Simulation summary

With perturbation theory (r2SCAN), we obtain for Au1 Cd1 Cu1 Si1 Te4 (space group I$\bar{4}$) (temperature: 600, bands: hse06, carriers: electrons, doping: 19) an electronic contribution to the dielectric constant as entered in AMSET of 12.3.
With perturbation theory (r2SCAN), we obtain for HgBeSe2 (space group I-42d) an electronic contribution to the dielectric constant as entered in AMSET of 7.9.
Calculations on ZnInAsSe (space group R3m) with perturbation theory (r2SCAN) yield an electronic contribution to the dielectric constant as entered in AMSET of 9.1.
With perturbation theory (r2SCAN), we obtain for Ba2 Se3 Zn1 (space group Pnma) (temperature: 300, bands: hse06, carriers: holes, doping: 19) an electronic contribution to the dielectric constant as entered in AMSET of 5.6.